Calculated properties

Task: estimate the hybrid DFT (HSE06) result for Ag2ZnGeSe4 [I-42m].
Answer: unit cell volume (Z = 2) 401.8 Å³

Task: estimate the GFN1-xTB (tight binding) result for Al$_{4}$NP$_{2}$As [R3m].
Answer: unit cell volume (hexagonal axes, 24 atoms) 462.3 Å³

Q: What does DFT (r2SCAN) give for Rh$_{2}$H$_{3}$ [R$\bar{3}$c]?
A: The unit cell volume (hexagonal axes, 30 atoms) is 222.0 Å³.

Task: estimate the PET-OMAD-S (machine-learned potential) result for YPd$_{2}$In [Fm$\bar{3}$m].
Answer: unit cell volume 299.1 Å³ and number of atoms in the cell 16

Q: What does r2SCAN+rVV10 give for La$_{3}$ScS$_{6}$ [P2$_{1}$/m]?
A: The unit cell volume (20 atoms) is 495.0 Å³ and the volume per atom is 24.75 Å³.

Task: estimate the SevenNet-0 (machine-learned potential) result for Zr$_{4}$GaO$_{2}$S [P$\bar{6}$m2].
Answer: unit cell volume 127.6 Å³ and number of atoms in the cell 8

Q: What does rev-vdW-DF2 give for Ti3S3Se2Te [P3m1]?
A: The unit cell volume (9 atoms) is 190.8 Å³.

Q: What does hybrid DFT (HSE06) give for RuNbCN [Amm2]?
A: The unit cell volume (16 atoms) is 165.6 Å³.

Q: What does hybrid DFT (HSE06) give for CaPdAl$_{6}$ [P4/mmm]?
A: The unit cell volume is 154.6 Å³ and the number of atoms in the cell is 8.

Task: estimate the DFT (r2SCAN) result for TaReIr$_{2}$ [Pmm2].
Answer: unit cell volume (Z = 1) 60.04 Å³

Q: What does r2SCAN+rVV10 give for Li$_{2}$PtO$_{4}$H$_{4}$(OH)$_{2}$ [C2]?
A: The unit cell volume is 208.2 Å³ and the number of formula units Z is 2.

Task: estimate the DFT-PBEsol result for BiSbSTe$_{2}$ [Imm2].
Answer: unit cell volume (20 atoms) 575.9 Å³

Q: What does DFT-PBEsol give for TaNb$_{5}$Ga$_{2}$ [P$\bar{4}$m2]?
A: The unit cell volume is 134.4 Å³ and the number of formula units Z is 1.

Q: What does DFT-PBEsol give for CuInSi2O6 [R32]?
A: The unit cell volume (hexagonal axes, Z = 3) is 263.8 Å³.

Q: What does r2SCAN+rVV10 give for KCaI3 [Cmcm]?
A: The unit cell volume (20 atoms) is 786.6 Å³.

Task: estimate the DFT (r2SCAN) result for Eu$_{3}$Ta$_{2}$N$_{6}$ [I4/mmm].
Answer: unit cell volume (Z = 2) 319.2 Å³